formula & symmetry & case & method & result \\
\hline
KNbTeO6 & Pnma & - & r2SCANh & average volume per atom 15.0 Å³ per atom \\
TlLa2CuTe4 & Cmcm & - & r2SCAN+rVV10 & net magnetic moment μ 0.00 μB/atom \\
barium scandium gallium oxide Ba₂ScGaO₅ & Imma & - & LDA & average volume per atom 14.5 Å³ per atom \\
Li2ThSb2 & P-3m1 & temperature: 600, carriers: holes, doping: 19 & r²SCAN & POP share of the total hole scattering rate at 600 K (pure crystal) 93 %; σ (p = 10¹⁹ cm⁻³, 600 K, AMSET) 45 S/cm; valence-band deformation potential 2.2 eV; optical dielectric constant (AMSET input) 12.0 \\
LaMgSbO & P4/nmm & - & r²SCAN & theoretical Kane energy E_P of the lowest direct interband transition 0.00 eV; theoretical optical absorption edge minus bandgap 1.12 eV \\
strontium silver iron oxide Sr₂AgFeO₆ & I4/m & - & r2SCAN+U & enthalpy of formation -1.75 eV per atom \\
cesium palladium telluride CsPdTe₂ & C2/m & - & r2SCAN+rVV10 & average volume per atom 36.3 Å³ per atom \\
Ge₅Te₄I₂ & C2 & - & HSE06 & theoretical minimum direct energy gap 0.99 eV \\